Calculated properties

Nb₁₀SnPb (C2/m, no. 12), -1.5% [100] uniaxial strain by DFT-HSE06 => volume 18.4 Å^3/atom
MoB2O4 (I-42d) by r2SCAN+U => ΔH_f -2.31 eV per atom
NaAuICl (R3m, no. 160) by DFT-PBEsol => theoretical density 4.636 g/cm³, average distance from each atom to its closest neighbor 2.479 Å, cell length a 4.535 Å, c 23.06 Å, average Na-site bond length (6 nearest neighbors) 3.008 Å
RbPbSbCl₆ (P312, no. 149) by PBEsol+D3 (remark: doubtful: it relaxed to a cell whose proportions differ from the given one's by over 8%) => lowest Γ-point phonon frequency excluding acoustic modes (imaginary reported as negative) -40.45 1/cm
MnAlIrO6 (P-31c) by r2SCAN+U (remark: metallic, and in good metals electrons carry most of the heat) => K/G 1.55, speed of longitudinal sound waves 6.52 km/s, sound velocity v_T (shear mode) 3.84 km/s, average elastic wave velocity v_m 4.26 km/s, Debye temperature T_D 597 K, κ_L,min 1.8 W/m·K
GaAs₀.₂₅Sb₀.₇₅/AlAs heterostructure (substrate: In₀.₂₉₆Ga₀.₇₀₄As(001)) by HSE06 + SOC => conduction band lineup (AlAs measured from GaAs₀.₂₅Sb₀.₇₅) -0.174 eV, valence band lineup (GaAs₀.₂₅Sb₀.₇₅ measured from AlAs) 1.29 eV, computed E_g(GaAs₀.₂₅Sb₀.₇₅) 0.697 eV, computed E_g(AlAs) 1.81 eV
BaCa₅Zn₆ (Cmmm, no. 65) by DFT-r2SCAN => ΔH_f -0.19 eV per atom
MgVPO6 (Cm) by DFT-PBEsol => volume 11.9 Å^3/atom
TiNb₂C₃(101̄) slab (C2/m, no. 12), TiNb₂C₃ termination above TiNb₂C₃ by DFT-r2SCAN => surface energy 1.65 J m-2
Ba2Ru2As2N (C2/m) by DFT-r2SCAN => plasma frequency ω_p 2.4 eV, RMS Fermi speed 0.33 ×10⁶ m/s, electron–phonon coupling-weighted log-average phonon energy ħω_log 20 meV, λ-weighted rms phonon frequency √⟨ω²⟩ 28 meV, electron-phonon coupling constant λ times mean square phonon energy 370 meV², phonon energy at which the cumulative electron-phonon coupling λ(ω) reaches half its total 22 meV
Fm-3m Au(111) on C2/c BeP2(110) by r2SCAN+rVV10 => shortest nearest-neighbour distance across the interface 2.33 Å, interface dipole Δ -0.13 eV
Y₃Pd₂Al₄ (C2/m, no. 12) by DFT-r2SCAN => 4d orbital population per Y atom (occupied states) 2.0, occupied Y 4d band centre relative to E_F -2.21 eV, 4d orbital population per Pd atom (occupied states) 9.3, occupied Pd 4d band centre relative to E_F -3.34 eV, 3p orbital population per Al atom (occupied states) 2.3, occupied Al 3p band centre relative to E_F -2.31 eV